Computed values

Task: estimate the r2SCAN result for Cu3RhSr2Ge4 [#115].
Answer: imaginary part of the interband dielectric function at 3 eV 6.9 and imaginary part of the interband dielectric function at 5 eV 7.3

Q: What does r2SCAN give for Ni4YLa3 [#25]?
A: The imaginary part of the interband dielectric function at 0.5 eV is 65, the imaginary part of the interband dielectric function at 0.75 eV is 34, the imaginary part of the interband dielectric function at 1 eV is 27, the imaginary part of the interband dielectric function at 1.25 eV is 27, the imaginary part of the interband dielectric function at 1.5 eV is 24 and the imaginary part of the interband dielectric function at 2 eV is 21.

Task: estimate the r2SCAN result for Ni3Ti5 [#140].
Answer: imaginary part of the interband dielectric function at 3 eV 19 and imaginary part of the interband dielectric function at 5 eV 8.4

Task: estimate the r2SCAN result for Mg23Pr6C [#225].
Answer: imaginary part of the interband dielectric function at 0.5 eV 71, imaginary part of the interband dielectric function at 0.75 eV 86, imaginary part of the interband dielectric function at 1 eV 58, imaginary part of the interband dielectric function at 1.25 eV 41, imaginary part of the interband dielectric function at 1.5 eV 32 and imaginary part of the interband dielectric function at 2 eV 23

Q: What does r2SCAN give for OsNiLuSi2 [#119]?
A: The imaginary part of the interband dielectric function at 3 eV is 10 and the imaginary part of the interband dielectric function at 5 eV is 8.7.

Task: estimate the r2SCAN result for Al4Ga2Zn [#11].
Answer: imaginary part of the interband dielectric function at 3 eV 6.1 and imaginary part of the interband dielectric function at 5 eV 1.4

Q: What does r2SCAN give for GaPt4Sc2Si3 [#115]?
A: The imaginary part of the interband dielectric function at 0.5 eV is 57, the imaginary part of the interband dielectric function at 0.75 eV is 24, the imaginary part of the interband dielectric function at 1 eV is 23, the imaginary part of the interband dielectric function at 1.25 eV is 19, the imaginary part of the interband dielectric function at 1.5 eV is 18 and the imaginary part of the interband dielectric function at 2 eV is 14.

Task: estimate the r2SCAN result for In6Y5Ca [#71].
Answer: imaginary part of the interband dielectric function at 0.5 eV 15, imaginary part of the interband dielectric function at 0.75 eV 19, imaginary part of the interband dielectric function at 1 eV 37, imaginary part of the interband dielectric function at 1.25 eV 37, imaginary part of the interband dielectric function at 1.5 eV 30 and imaginary part of the interband dielectric function at 2 eV 26

Q: What does r2SCAN give for Au4Ba3Si4 [#12]?
A: The imaginary part of the interband dielectric function at 0.5 eV is 49, the imaginary part of the interband dielectric function at 0.75 eV is 32, the imaginary part of the interband dielectric function at 1 eV is 28, the imaginary part of the interband dielectric function at 1.25 eV is 21, the imaginary part of the interband dielectric function at 1.5 eV is 16 and the imaginary part of the interband dielectric function at 2 eV is 11.

Task: estimate the r2SCAN result for MgGa4Al [C2/m].
Answer: imaginary part of the interband dielectric function at 0.5 eV 162, imaginary part of the interband dielectric function at 0.75 eV 106, imaginary part of the interband dielectric function at 1 eV 60, imaginary part of the interband dielectric function at 1.25 eV 37, imaginary part of the interband dielectric function at 1.5 eV 30 and imaginary part of the interband dielectric function at 2 eV 26

Q: What does r2SCAN give for Al3CuTi2 [#166]?
A: The imaginary part of the interband dielectric function at 3 eV is 11 and the imaginary part of the interband dielectric function at 5 eV is 16.

Q: What does r2SCAN give for Zn4IrRh5 [#123]?
A: The imaginary part of the interband dielectric function at 0.5 eV is 128, the imaginary part of the interband dielectric function at 0.75 eV is 90, the imaginary part of the interband dielectric function at 1 eV is 53, the imaginary part of the interband dielectric function at 1.25 eV is 34, the imaginary part of the interband dielectric function at 1.5 eV is 29 and the imaginary part of the interband dielectric function at 2 eV is 20.

Q: What does r2SCAN give for Sn4Ir4Ca3 [#217]?
A: The imaginary part of the interband dielectric function at 3 eV is 13 and the imaginary part of the interband dielectric function at 5 eV is 8.0.

Task: estimate the r2SCAN result for NbMgSc2 [#65].
Answer: imaginary part of the interband dielectric function at 0.5 eV 60, imaginary part of the interband dielectric function at 0.75 eV 54, imaginary part of the interband dielectric function at 1 eV 40, imaginary part of the interband dielectric function at 1.25 eV 26, imaginary part of the interband dielectric function at 1.5 eV 24 and imaginary part of the interband dielectric function at 2 eV 19

Task: estimate the r2SCAN result for Ni3Ge [I4/mmm].
Answer: imaginary part of the interband dielectric function at 3 eV 8.2 and imaginary part of the interband dielectric function at 5 eV 8.1

Q: What does r2SCAN give for ordered Hf1.5Zr0.5CSe [#156]?
A: The imaginary part of the interband dielectric function at 0.5 eV is 38, the imaginary part of the interband dielectric function at 0.75 eV is 31, the imaginary part of the interband dielectric function at 1 eV is 31, the imaginary part of the interband dielectric function at 1.25 eV is 28, the imaginary part of the interband dielectric function at 1.5 eV is 24 and the imaginary part of the interband dielectric function at 2 eV is 12.

Task: estimate the r2SCAN result for V2Nb2TiB6 [#65].
Answer: imaginary part of the interband dielectric function at 3 eV 16 and imaginary part of the interband dielectric function at 5 eV 11

Q: What does r2SCAN give for Au2MnZr6 [#189]?
A: The imaginary part of the interband dielectric function at 0.5 eV is 97, the imaginary part of the interband dielectric function at 0.75 eV is 74, the imaginary part of the interband dielectric function at 1 eV is 46, the imaginary part of the interband dielectric function at 1.25 eV is 33, the imaginary part of the interband dielectric function at 1.5 eV is 23 and the imaginary part of the interband dielectric function at 2 eV is 17.

Q: What does r2SCAN give for LaSc5In4 [P4/mmm]?
A: The imaginary part of the interband dielectric function at 0.5 eV is 58, the imaginary part of the interband dielectric function at 0.75 eV is 49, the imaginary part of the interband dielectric function at 1 eV is 39, the imaginary part of the interband dielectric function at 1.25 eV is 31, the imaginary part of the interband dielectric function at 1.5 eV is 26 and the imaginary part of the interband dielectric function at 2 eV is 21.

Task: estimate the r2SCAN result for Rh4RuHf5 [#123].
Answer: imaginary part of the interband dielectric function at 3 eV 9.8 and imaginary part of the interband dielectric function at 5 eV 13

Task: estimate the r2SCAN result for SrRhGe3 [I4mm].
Answer: imaginary part of the interband dielectric function at 0.5 eV 54, imaginary part of the interband dielectric function at 0.75 eV 56, imaginary part of the interband dielectric function at 1 eV 45, imaginary part of the interband dielectric function at 1.25 eV 52, imaginary part of the interband dielectric function at 1.5 eV 26 and imaginary part of the interband dielectric function at 2 eV 9.9

Q: What does r2SCAN give for InNi4La2P3 [#115]?
A: The imaginary part of the interband dielectric function at 3 eV is 11 and the imaginary part of the interband dielectric function at 5 eV is 8.8.

Q: What does r2SCAN give for MgZr2Pd3 [P4/mmm]?
A: The imaginary part of the interband dielectric function at 0.5 eV is 116, the imaginary part of the interband dielectric function at 0.75 eV is 47, the imaginary part of the interband dielectric function at 1 eV is 29, the imaginary part of the interband dielectric function at 1.25 eV is 22, the imaginary part of the interband dielectric function at 1.5 eV is 15 and the imaginary part of the interband dielectric function at 2 eV is 9.2.

Task: estimate the r2SCAN result for Au2Nb3Ti3 [#155].
Answer: imaginary part of the interband dielectric function at 3 eV 11 and imaginary part of the interband dielectric function at 5 eV 10

Task: estimate the r2SCAN result for ZnPt3Rh [#63].
Answer: imaginary part of the interband dielectric function at 3 eV 15 and imaginary part of the interband dielectric function at 5 eV 4.7

Task: estimate the r2SCAN result for Zn3Ba2 [#71].
Answer: imaginary part of the interband dielectric function at 3 eV 11 and imaginary part of the interband dielectric function at 5 eV 3.0

Task: estimate the r2SCAN result for AlCr2Si3 [#99].
Answer: imaginary part of the interband dielectric function at 0.5 eV 19, imaginary part of the interband dielectric function at 0.75 eV 13, imaginary part of the interband dielectric function at 1 eV 8.9, imaginary part of the interband dielectric function at 1.25 eV 8.8, imaginary part of the interband dielectric function at 1.5 eV 8.5 and imaginary part of the interband dielectric function at 2 eV 11

Task: estimate the r2SCAN result for Rh5Sr2Si4 [#69].
Answer: imaginary part of the interband dielectric function at 3 eV 7.5 and imaginary part of the interband dielectric function at 5 eV 5.8

Task: estimate the r2SCAN result for DyMg3 [Fm-3m].
Answer: imaginary part of the interband dielectric function at 0.5 eV 6.2, imaginary part of the interband dielectric function at 0.75 eV 15, imaginary part of the interband dielectric function at 1 eV 42, imaginary part of the interband dielectric function at 1.25 eV 42, imaginary part of the interband dielectric function at 1.5 eV 24 and imaginary part of the interband dielectric function at 2 eV 19

Q: What does r2SCAN give for Ga3Pt3Ni2 [#193]?
A: The imaginary part of the interband dielectric function at 0.5 eV is 43, the imaginary part of the interband dielectric function at 0.75 eV is 26, the imaginary part of the interband dielectric function at 1 eV is 22, the imaginary part of the interband dielectric function at 1.25 eV is 23, the imaginary part of the interband dielectric function at 1.5 eV is 25 and the imaginary part of the interband dielectric function at 2 eV is 20.

Q: What does r2SCAN give for YCuSi [P63/mmc]?
A: The imaginary part of the interband dielectric function at 3 eV is 7.8 and the imaginary part of the interband dielectric function at 5 eV is 9.8.

Q: What does r2SCAN give for ZnAuCu4 [#191]?
A: The imaginary part of the interband dielectric function at 3 eV is 7.6 and the imaginary part of the interband dielectric function at 5 eV is 5.3.